DFT results

Task: estimate the BLYP result for InBiSe2 in R-3m.
Answer: volume of the unit cell (hexagonal axes) 395.0 Å³ and number of formula units Z 3

Q: What does r2SCAN+D3(BJ) give for Sr₂AsPF₂ in Pm?
A: The volume of the unit cell is 117.7 Å³ and the number of formula units Z is 1.

Task: estimate the DFT (LDA) result for TaCrAl₆ in P4/mmm.
Answer: volume of the unit cell (8 atoms) 115.7 Å³

Task: estimate the DFT-r2SCAN result for ScMnBi₂ in Pmma.
Answer: volume of the unit cell 210.0 Å³ and number of formula units Z 2

Q: What does DFT-r2SCAN give for Cs2SeCl4Br2 in I4/mmm?
A: The volume of the unit cell is 590.2 Å³ and the number of atoms in the cell is 18.

Task: estimate the PET-OMAD-S (machine-learned potential) result for Cd4S3Se in Cm.
Answer: volume of the unit cell 409.1 Å³, number of formula units Z 2 and volume per atom 25.57 Å³

Task: estimate the r2SCAN+D3(BJ)-ATM result for ordered Hf₀.₅Zr₀.₅S₂ in P2/m.
Answer: volume of the unit cell (6 atoms) 136.5 Å³

Task: estimate the DFT-PBEsol result for Laves phase RbBi₂.
Answer: volume of the unit cell (24 atoms) 866.6 Å³ and volume per atom 36.11 Å³

Q: What does DFT-r2SCAN give for Rb₂Na₂MgZn₃As₄ in Fmm2?
A: The volume of the unit cell is 1211 Å³ and the number of formula units Z is 4.

Q: What does DFT (LDA) give for Y2S2Te in P-3m1?
A: The volume of the unit cell is 124.1 Å³, the number of formula units Z is 1 and the volume per atom is 24.82 Å³.

Task: estimate the SevenNet-0 (machine-learned potential) result for half-Heusler yttrium palladium bismuthide in F-43m.
Answer: volume of the unit cell (Z = 4) 306.1 Å³

Q: What does rev-vdW-DF2 give for ordered GeSb₂Se₀.₅Te₃.₅ in Pm?
A: The volume of the unit cell is 428.4 Å³ and the number of atoms in the cell is 14.

Task: estimate the DFT-PBEsol result for PbN3Br in Pnma.
Answer: volume of the unit cell 369.3 Å³, number of formula units Z 4 and volume per atom 18.47 Å³

Q: What does DFT-PBEsol give for Ba₂Er₂O₅ in C2/m?
A: The volume of the unit cell is 300.9 Å³ and the number of formula units Z is 2.

Task: estimate the PET-OMAD-S (machine-learned potential) result for wolframite InTaO4 in P2/c.
Answer: volume of the unit cell (12 atoms) 145.0 Å³

Task: estimate the DFT-r2SCAN result for Pd₂CuZn₃ in P4/mmm.
Answer: volume of the unit cell (6 atoms) 80.64 Å³